Within r2SCAN, LuPt2Si [Pnma] is found to have a density of 14.63 g/cm³, an energy above competing phases of -13 meV/atom, a cohesive energy of 6.33 eV/atom and a states at Fermi level of 0.34 per eV per atom. Within r2SCAN+U, LiFe4CrO8 [C2/m] is found to have a density of 4.75 g/cm³ and an energy above competing phases of 4 meV/atom. Within r2SCAN, Na5NbO5 [C2/c] is found to have a density of 3.13 g/cm³, an energy above competing phases of -3 meV/atom and a cohesive energy of 4.51 eV/atom. Within r2SCAN+U, Ni9O10 [C2/m] is found to have a density of 6.36 g/cm³ and a states at Fermi level of 0.158 per eV per atom.